DFT results

We ran r²SCAN on Cu₂ZnSiSe₃S [#8] (for T = 600 K) and found that its lattice thermal conductivity (κl) along [100] is 2.4 W/mK, its phonon thermal conductivity along b is 2.5 W/mK and its c-axis lattice thermal conductivity is 2.4 W/mK.
When Mg₂ZnRuO₆ [#146] (for T = 600 K) is calculated with r²SCAN, the lattice thermal conductivity (kL) is 1.7 W/mK, the κL (isotopically pure) is 1.7 W/mK, the lattice thermal conductivity κL for 100 nm grains is 1.6 W/mK, the phonon thermal diffusivity is 0.46 mm²/s, the isochoric volumetric heat capacity is 3.71 MJ/(m³ K) and the heat-capacity-weighted anharmonic linewidth (% of frequency) is 6.8.
We ran r2SCAN+U on FeTiF₆ [#2] (for T = 300 K) and found that its lattice thermal conductivity (kL) is 2.8 W/mK, its κL (isotopically pure) is 2.8 W/mK, its lattice thermal conductivity κL for 100 nm grains is 2.6 W/mK, its phonon thermal diffusivity is 1.1 mm²/s, its isochoric volumetric heat capacity is 2.57 MJ/(m³ K) and its heat-capacity-weighted anharmonic linewidth (% of frequency) is 4.9.
We ran r²SCAN on Ba2CuUO6 [I4/m] (at 300 K) and found that its lattice thermal conductivity (kL) is 2.1 W/mK, its κL (isotopically pure) is 2.1 W/mK, its lattice thermal conductivity κL for 100 nm grains is 2.0 W/mK, its phonon thermal diffusivity is 0.90 mm²/s, its isochoric volumetric heat capacity is 2.37 MJ/(m³ K) and its heat-capacity-weighted anharmonic linewidth (% of frequency) is 3.9.
When Cd₂Sn₂AsP₃ [#5] (for T = 600 K) is calculated with r2SCAN+rVV10, the lattice thermal conductivity (kL) is 5.1 W/mK, the κL (isotopically pure) is 5.1 W/mK, the lattice thermal conductivity κL for 100 nm grains is 2.5 W/mK, the phonon thermal diffusivity is 3.2 mm²/s, the isochoric volumetric heat capacity is 1.57 MJ/(m³ K) and the heat-capacity-weighted anharmonic linewidth (% of frequency) is 2.2.
When LiLa₂TaO₆ [#14] (for T = 300 K) is calculated with r²SCAN, the lattice thermal conductivity (kL) is 2.1 W/mK, the κL (isotopically pure) is 2.1 W/mK, the lattice thermal conductivity κL for 100 nm grains is 1.8 W/mK, the phonon thermal diffusivity is 0.82 mm²/s, the isochoric volumetric heat capacity is 2.59 MJ/(m³ K) and the heat-capacity-weighted anharmonic linewidth (% of frequency) is 4.9.
We ran r²SCAN on Zn₄MnOS₄ [#8] (for T = 300 K) and found that its lattice thermal conductivity (κl) along [100] is 12 W/mK, its phonon thermal conductivity along b is 11 W/mK and its c-axis lattice thermal conductivity is 11 W/mK.
When CaMg6NiO8 [P4/mmm] (at 600 K) is calculated with r2SCAN+U, the lattice thermal conductivity (κl) along [100] is 8.0 W/mK, the phonon thermal conductivity along b is 8.0 W/mK and the c-axis lattice thermal conductivity is 7.0 W/mK.
When SrGeF [R-3m] (at 600 K) is calculated with r²SCAN, the lattice thermal conductivity (κl) along [100] is 3.3 W/mK, the phonon thermal conductivity along b is 3.3 W/mK and the c-axis lattice thermal conductivity is 3.1 W/mK.
We ran r²SCAN on Pt3In2 [P63/mmc] (at 300 K) (remark: metallic, and in good metals electrons carry most of the heat; the lattice part leaves out scattering by electrons, so may be too high) and found that its lattice thermal conductivity (kL) is 2.4 W/mK, its κL (isotopically pure) is 2.4 W/mK, its lattice thermal conductivity κL for 100 nm grains is 1.8 W/mK, its phonon thermal diffusivity is 1.1 mm²/s, its isochoric volumetric heat capacity is 2.13 MJ/(m³ K) and its heat-capacity-weighted anharmonic linewidth (% of frequency) is 2.8.
We ran r²SCAN on Nb₂O₃ [#148] (for T = 600 K) and found that its lattice thermal conductivity (κl) along [100] is 5.5 W/mK, its phonon thermal conductivity along b is 5.5 W/mK and its c-axis lattice thermal conductivity is 6.2 W/mK.
We ran r2SCAN+U on MoSiP₃O₁₁ [#167] (for T = 300 K) and found that its lattice thermal conductivity (kL) is 4.2 W/mK, its κL (isotopically pure) is 4.2 W/mK, its lattice thermal conductivity κL for 100 nm grains is 2.8 W/mK, its phonon thermal diffusivity is 2.1 mm²/s, its isochoric volumetric heat capacity is 1.95 MJ/(m³ K) and its heat-capacity-weighted anharmonic linewidth (% of frequency) is 1.5.
When Ba₃MnRu₂O₉ [#164] (for T = 600 K) is calculated with r2SCAN+U, the lattice thermal conductivity (kL) is 2.5 W/mK, the κL (isotopically pure) is 2.5 W/mK, the lattice thermal conductivity κL for 100 nm grains is 2.1 W/mK, the phonon thermal diffusivity is 0.84 mm²/s, the isochoric volumetric heat capacity is 2.95 MJ/(m³ K) and the heat-capacity-weighted anharmonic linewidth (% of frequency) is 5.1.
When MnO(SeO₄) [#15] (for T = 300 K) is calculated with r2SCAN+U, the lattice thermal conductivity (kL) is 8.1 W/mK, the κL (isotopically pure) is 8.1 W/mK, the lattice thermal conductivity κL for 100 nm grains is 5.7 W/mK, the phonon thermal diffusivity is 3.3 mm²/s, the isochoric volumetric heat capacity is 2.45 MJ/(m³ K) and the heat-capacity-weighted anharmonic linewidth (% of frequency) is 1.7.
When Pb₂YSbO₆ [#15] (for T = 300 K) is calculated with r²SCAN, the lattice thermal conductivity (kL) is 1.4 W/mK, the κL (isotopically pure) is 1.4 W/mK, the lattice thermal conductivity κL for 100 nm grains is 1.2 W/mK, the phonon thermal diffusivity is 0.59 mm²/s, the isochoric volumetric heat capacity is 2.37 MJ/(m³ K) and the heat-capacity-weighted anharmonic linewidth (% of frequency) is 5.2.
We ran r²SCAN on CuIn₃P₂S₂ [#115] (for T = 600 K) and found that its lattice thermal conductivity (kL) is 3.3 W/mK, its κL (isotopically pure) is 3.3 W/mK, its lattice thermal conductivity κL for 100 nm grains is 2.0 W/mK, its phonon thermal diffusivity is 1.9 mm²/s, its isochoric volumetric heat capacity is 1.72 MJ/(m³ K) and its heat-capacity-weighted anharmonic linewidth (% of frequency) is 4.3.